First-principles data

We ran DFT-r2SCAN on LiCa5CoPd3N2 (Pmm2) and found that its net magnetic moment is 0.00 μB per formula unit.